First-principles data

Compound  Symmetry  Theory  Result
potassium silver tantalum selenide K2AgTaSe4  Fddd, #70  r2SCAN+rVV10  mean Bader basin volume (K) 22.7 Å³; mean Bader basin volume (Ag) 23.1 Å³; mean Bader basin volume (Ta) 15.6 Å³; mean Bader basin volume (Se) 38.5 Å³
Cs2BaO4  I-42d, #122  DFT-r2SCAN  mean Bader basin volume (Cs) 35.9 Å³; mean Bader basin volume (Ba) 24.3 Å³; mean Bader basin volume (O) 15.6 Å³